At the DFT-r2SCAN level, TaW2Mo (space group Imm2) shows an electrons per atom (filled shells, Ta 5d) of 4.0, a band centre from the Fermi level (filled shells, Ta 5d) of -2.51 eV, an electrons per atom (filled shells, W 5d) of 4.9, a band centre from the Fermi level (filled shells, W 5d) of -2.63 eV, an electrons per atom (filled shells, Mo 4d) of 5.2 and a band centre from the Fermi level (filled shells, Mo 4d) of -2.62 eV.
At the DFT-PBEsol level, CsScSSe (space group R3m) shows a bulk modulus of 47 GPa.
At the r2SCAN+rVV10 with HSE06 band edges level, Cr on W's site in 2H-WSe2 (space group P63/mmc) shows a unpaired electrons (charge 0) of 0.00 and a unpaired electrons (charge -1) of 1.
According to DFT-r2SCAN, Bi2CuVO7 (space group No. 2) has an energy above hull of 53 meV/atom, a cohesive energy of 4.55 eV/atom, a density of 7.14 g/cm³ and a formation energy with spin-orbit coupling of -1.457 eV/atom.
At the r2SCAN+rVV10 with HSE06 band edges level, a bilayer with WTeS on top of Cu2WS4 shows an electron barrier from the lower sheet into the upper of -0.538 eV.
According to DFT-r2SCAN, Na6BaO4 (space group No. 137) has an electron effective mass of 0.42 m_e.
According to DFT-r2SCAN, SrLa4Mg5 (space group No. 123) has a field gradient Vzz (Sr) of -3.25 ×10²¹ V/m², a field gradient's asymmetry (Sr) of 0.00, a quadrupole coupling size (Sr) of 23.9 MHz and a highest NQR line (Sr) of 3.99 MHz.
According to DFT-HSE06, Ta2W (space group No. 129) has a lowest optical phonon at the zone centre (negative if imaginary) of 76.81 cm⁻¹.
According to r2SCAN+U, Mn3O(PO4)3 (space group No. 11) has a log moment slope with log volume of 0.35 and a hydrostatic bulk modulus of 90.6 GPa.
At the DFT-r2SCAN level, CsCuTiSe3 (space group No. 11) shows a calculated band gap of 0.3 eV.
At the r2SCAN+rVV10 level, Rb2O(110) [Fm-3m]/PdS(110) [P42/m] shows a work of separation of 1.30 J/m², a shortest distance across of 1.58 Å and an interface dipole of -3.43 eV.
At the DFT-r2SCAN level, Sc6Rh5Ge (space group No. 71) shows a unscreened plasma energy of free electrons of 3.74 eV, a least unscreened plasma energy over polarisations of 3.59 eV, a lowest plasmon of 12.88 eV, a plasmonic quality −ε1/ε2 at 633 nm of 0.52, a sunlight absorbed by an opaque piece of 40 % and a daylight through a 10 nm film of 49 %.
According to PET-MAD-S 1.6 (machine-learned potential), NiCo3Ge3Si (space group No. 146) (-2.4% biaxial strain parallel to (10-10), zero out-of-plane strain) has an energy relative to the unstrained cell of 16.96 meV/atom and a mean in-plane stress, positive in tension of -10.54 GPa.
At the r2SCAN+rVV10 level, Y8P3Te3S (space group R-3m) shows an interband ε2 (3 eV) of 6.7 and an interband ε2 (5 eV) of 8.0.
According to r2SCAN+rVV10, ZrGe(110) [Pnma]/CdP2(100) [Pna21] (remark: this method failed a lab check: work of separation) has a work of separation of 1.23 J/m².
According to DD-PBE0, C5FeO5 (space group C2/c) (at 1 GPa) has a calculated smallest direct gap of 6.629 eV.
According to PET-OMat-S (machine-learned potential), Ti4GeC2Bi (space group No. 187) has a bulk modulus of 125 GPa.
At the DFT-r2SCAN level, SrCa6Mg5 (space group No. 65) shows a width of hyperbolic range of 0.00 eV and a mean interband ε2 from 800 to 2500 nm of 30.
According to r2SCAN+U, Ba3CoNb2O9 (barium cobalt niobate) (space group No. 164) has a Curie Weiss temperature of -6.2 K.
At the r2SCAN + spin-orbit coupling level, Sc2HfCo9 (space group R-3m) shows a magnetic anisotropy constant of 3.75 MJ/m³, a magnetic anisotropy energy of 0.41 meV per magnetic atom, a magnetic anisotropy field of 11 T, a magnetic hardness parameter of 2.46, a bound on the energy product of 155 kJ/m³ and a spin magnetisation of 0.88 T.
At the r2SCAN with HSE06 band edges level, the point defect Cd_{i} in ordered Hg0.5Cd0.5O (space group No. 12) (remark: further charges may be stable; The perfect crystal gains by a distortion that a defect or a carrier set off in the larger supercell, so it is probably unstable at 0 K, and these numbers are for the undistorted form) shows a unpaired electrons (charge +2) of 0.00, a unpaired electrons (charge +1) of 1 and a unpaired electrons (charge 0) of 0.00.
According to DFT-HSE06, ordered Na0.5Li0.5AuF4 (space group No. 12) (+3.6% biaxial strain parallel to (001), zero out-of-plane strain) has a calculated smallest direct gap of 4.592 eV, an energy relative to the unstrained cell of 7.877 meV/atom and a mean in-plane stress, positive in tension of 2.127 GPa.
At the DFT-HSE06 level, ThHfO4 (space group No. 15) shows a calculated least direct gap of 6.51 eV.
At the DFT-r2SCAN level, PtCu15Zn4 (space group No. 123) shows a resistivity times mean free path along worst axis of 11.3 ×10⁻¹⁶ Ω m².
According to r2SCAN+rVV10 shifted to the HSE06 gap, K2HgGeTe4 (space group No. 121) has a calculated onset above band gap of 0.44 eV, an onset of direct absorption at 10 per μm of 2.06 eV, a direct absorption at 589 nm of 11 per μm and an efficiency of an ideal solar cell 0.5 μm thick by direct absorption of 20.6 %.
At the DFT-r2SCAN level, Be2TeS (space group I-42d) shows a highest polar longitudinal frequency of 578 cm-1.
According to DFT-r2SCAN, Y3Mg3Pd2Pt (space group No. 189) has a field gradient Vzz (Pd) of 5.54 ×10²¹ V/m², a field gradient's asymmetry (Pd) of 0.00, a quadrupole coupling size (Pd) of 88.4 MHz and a highest NQR line (Pd) of 26.5 MHz.
According to DFT-HSE06, ordered RuTa0.5Nb0.5N2 (space group No. 156) (keeping the Ti2TaNbN4 lattice) has a calculated band gap of 0.0 eV.
According to DFT-r2SCAN, Sr2La3NpN6 (space group C2/m) has a magnetic moment of 0.0 μB/atom.
At the r2SCAN+rVV10 level, C18H16N2O2 (space group No. 2) shows an electron effective mass of 19.00 m_e.
According to DFT-r2SCAN, WIr2 (space group No. 63) has a field gradient Vzz (W) of 3.27 ×10²¹ V/m².
In experiments on Mn3O4 (I41/amd), the saturation magnetisation is 0.274 T (body-centred tetragonal, 0 K). At the r2SCAN+U level, hausmannite (trimanganese tetraoxide) shows a magnetisation of 0.00 T and a lead of parallel spins over the best other order of -44 meV per magnetic atom.